Simulation summary

tetragonal Fe2IrSi in P4mm by r2SCAN => ΔH_f -0.32 eV per atom
rhombohedral Sr2EuV2O8 in R-3m by r2SCAN => electron effective mass m_n* (density of states) 2.6 mₑ, N_c at 300 K 1e+20 cm⁻³, CB1–CB2 separation within the CBM spin channel 0.28 eV, separation between the spin-up and spin-down conduction band minima 0.15 eV, density of states effective mass of holes 41 mₑ, effective valence band density of states (300 K) 6.7e+21 cm⁻³
triclinic TeSe in P1 by HSE06+SOC => intrinsic conductivity normalised by the relaxation time τ at 600 K 0.0012 ×10¹⁸ per Ω m s, intrinsic conductivity normalised by the relaxation time τ at 900 K 0.043 ×10¹⁸ per Ω m s
epitaxial SrTiO3 on Si(001), with 4 added O atoms by r2SCAN+rVV10 (remark: not checked against measurements) => ion-clamped dielectric constant of the film perpendicular to its plane 5.49
cubic Cu3Ga in Pm-3m by r2SCAN => theoretical density 8.91 g/cm^3, energy relative to competing phases 10 meV per atom, cohesive energy E_c 3.73 eV per atom, density of states at the Fermi level 0.28 per eV per atom
cubic Fr2RbScI6 in Fm-3m by r2SCAN+rVV10 shifted to the HSE06 gap => refractive index in the long-wavelength limit 1.87, optical dielectric constant 3.48, refractive index at 589 nm 1.93, Abbe no. 17, lowest photon energy with direct absorption coefficient α_dir ≥ 1 μm⁻¹ 3.85 eV, computed E_onset − E_g 0.25 eV
trigonal CsRb3Na8 in P3m1 by r2SCAN => mean Bader charge on cesium atoms 0.49 e, mean Bader charge on rubidium atoms 0.55 e
tetragonal Mg2ZnO3 in I4/mmm, [001] axis strained uniaxially by +0.8% by HSEsol => computed smallest direct gap 5.045 eV
monoclinic Cu3In2GaSe6 in C2 by r2SCAN => elastic tensor component C11 104 GPa, elastic tensor component C12 53.4 GPa, elastic tensor component C13 32.6 GPa, elastic tensor component C22 85.3 GPa, elastic tensor component C23 53.7 GPa, elastic tensor component C33 105 GPa
trigonal Cs2NaNiBr6 in P-3m1 by HSE06 => computed band gap in one spin channel 3.20 eV
hexagonal NdPdTl in P-62m by r2SCAN => DOS at E_F 0.74 per eV per atom
tetragonal SrCaGa2N2 (0 0 1) surface in P4mm, Ca termination above N by r2SCAN => work function Φ 2.20 eV
orthorhombic Ag2Au3Ge in Cmmm by r2SCAN => ε″ (interband, 3 eV) 8.1, ε″ (interband, 5 eV) 5.0
tetragonal Ta5GaSn2 in I4/mcm by r2SCAN, with independent particles => imaginary refractive index k of the film at 193 nm 1.91, film n at 193 nm 2.36, film thickness required to reach an optical density of 3 at 193 nm 54 nm
La2MoMnSi2C in Cm by r2SCAN => E_F-referenced center of mass of the occupied Mn 3d partial DOS -2.69 eV, number of electrons in occupied 3p states per Si atom 3.0, E_F-referenced center of mass of the occupied Si 3p partial DOS -2.51 eV, number of electrons in occupied 2p states per C atom 3.2, E_F-referenced center of mass of the occupied C 2p partial DOS -3.09 eV
monoclinic Sr3Mg2Ga4 in C2/m by r2SCAN => average interband contribution to Im(ε) in the 800–2500 nm range 25
La3Y3Zn3Al2Ga in Imm2 by MACE-MPA-0 (machine-learned potential) => bulk elastic modulus 53 GPa
cubic W3Ag in Pm-3m by PBEsol => ρ(300 K) 12.3 uOhm cm
H2NiC2N4 in Pnnm, Bi substituting for Ni, 1 in 4 by optB88-vdW (remark: doubtful) => computed max. energy gap near E_F 0.829 eV
tetragonal Sr2MgPt4Zn3 in P-4m2 by r2SCAN => elastic tensor component C11 133 GPa, elastic tensor component C12 55.6 GPa, elastic tensor component C13 83.9 GPa, elastic tensor component C33 141 GPa, elastic tensor component C44 34.0 GPa, elastic tensor component C66 30.6 GPa
orthorhombic magnesium tantalate in Pmn2_1, for T = 300 K by r2SCAN => 50% thermal conductivity accumulation frequency 78 1/cm, 90% thermal conductivity accumulation frequency 161 1/cm
Zn8In in I4/mmm by r2SCAN => absorption cross section per unit volume of a small sphere in water from 400 to 700 nm 6.7 μm²/μm³, absorption cross section per unit volume of a small sphere in water from 700 to 1350 nm 0.22 μm²/μm³
HfRh5P in P4/mmm by r2SCAN (remark: metallic, and in good metals electrons carry most of the heat) => B/G 2.20, longitudinal wave velocity 5.73 km s⁻¹, transverse speed of sound 3.05 km s⁻¹, Debye sound velocity v_D 3.40 km s⁻¹, Debye characteristic temperature 415 K, lower limit of lattice thermal conductivity 1.1 W m-1 K-1
amorphous Ge25Sb16Se59 by r2SCAN (remark: a learned potential made the glass) => static dielectric constant 15.315